Simulation summary

According to evGW0, the strontium bismuth oxide Sr2Bi2O5 in Pnma (geometry optimized with r2SCAN) has a theoretical E_g^dir of 4.21 eV.
At the HSE06 level, C6H8O6U in P-1 shows a theoretical E_g^dir of 4.67 eV, a bandgap calculated with spin–orbit coupling (SOC) of 4.47 eV and a theoretical lowest direct bandgap including spin-orbit interaction of 4.48 eV.
According to HSE06, BaZnOTe in Cmcm has a theoretical E_g^dir of 2.54 eV.
At the HSE06 level, the rubidium lithium uranium sulfide Rb3LiU3S8 in R-3m shows a theoretical E_g^dir of 2.39 eV.
According to HSE06, CsHgRhF6 in P312 has a theoretical E_g^dir of 3.65 eV, a bandgap calculated with spin–orbit coupling (SOC) of 3.43 eV and a theoretical lowest direct bandgap including spin-orbit interaction of 3.54 eV.
At the r²SCAN level, the strontium calcium molybdenum oxide SrCaMoO5 in Pna21 shows a theoretical E_g^dir of 3.39 eV.
According to HSE06, Li2Ba2Mn6P4OSe2 in I4/mmm has a theoretical E_g^dir of 1.26 eV.
At the HSE06 level, In2SnBr2Cl2 in C2/m shows a theoretical E_g^dir of 2.13 eV, a bandgap calculated with spin–orbit coupling (SOC) of 2.07 eV and a theoretical lowest direct bandgap including spin-orbit interaction of 2.10 eV.